{"compound": "Ag5Se", "space_group": "P-62m", "method": "PET-OMat-S (machine-learned potential)", "unit cell volume (6 atoms) [Å³]": 111.0}
{"compound": "ZrNiCuAl", "space_group": "P-6m2", "method": "MACE-MPA-0 (machine-learned potential)", "unit cell volume (8 atoms) [Å³]": 121.2}
{"compound": "Co3NiSi8", "space_group": "Pm-3m", "method": "LAK", "unit cell volume [Å³]": 153.4, "number of formula units Z": 1}
{"compound": "Nb2CSi", "space_group": "R-3m", "method": "DFT (PBE)", "unit cell volume (hexagonal axes) [Å³]": 172.5, "number of formula units Z": 3, "volume per atom [Å³]": 14.37}
{"compound": "Co2P4O13", "space_group": "P21/m", "method": "r²SCAN+U", "unit cell volume [Å³]": 448.8, "number of atoms in the cell": 38}
{"compound": "NiRh2Pt2", "space_group": "I4/mmm", "method": "r2SCAN meta-GGA", "unit cell volume [Å³]": 138.0, "number of formula units Z": 2}
{"compound": "AuIn2", "space_group": "Fm-3m", "method": "rVV10", "unit cell volume (Z = 4) [Å³]": 310.0}
{"compound": "Sr5Ti5O13", "space_group": "P4/m", "method": "r2SCAN meta-GGA", "unit cell volume [Å³]": 297.6, "number of formula units Z": 1, "volume per atom [Å³]": 12.94}